| formula | space group | theory | remark | E_form [eV/atom] | experimental value |
|---|---|---|---|---|---|
| CrZnF5 | C2/c | r2SCAN+U | - | -2.80 | - |
| Nb6C | P2_1/m | r2SCAN | - | -0.22 | - |
| MgCaGeCl6 | P4_2nm | r2SCAN+rVV10 | - | -1.95 | - |
| Rh3LaGe2 | Imma | r2SCAN | - | -0.91 | - |
| RhScSr2O6 | Fm-3m | r2SCAN | - | -2.58 | - |
| Cu2Sr3BaO6 | C2 | LDA | doubtful: it includes the strain energy of another functional's geometry | -2.54 | - |
| ZnAuCsTe2 | Cmme | MS2 | doubtful: it includes the strain energy of another functional's geometry | -0.56 | - |
| CaRa3F8 | I4/mmm | r2SCAN | - | -4.06 | - |
| FeNi3Li3O8 | P-1 | r2SCAN+U | - | -1.47 | - |
| CuTiB | R3m | LAK | doubtful: it includes the strain energy of another functional's geometry | -0.43 | - |
| TiCuPSe5 | P-1 | r2SCAN+rVV10 | - | -0.60 | - |
| Ni8FeSi2 | Immm | r2SCAN | - | -0.29 | - |
| Fe8CaAs25 | Pm-3 | r2SCAN | - | -0.11 | - |
| AlBr3·6H2O | R-3c | r2SCAN+rVV10 | - | -1.22 | - |
| Hf7P3 | P6_3mc | HSE06 | - | -0.91 | - |
| chalcopyrite ZnSiAs2 | I-42d | PBE0 | - | -0.28 | formation enthalpy = -92.9 kJ/mol |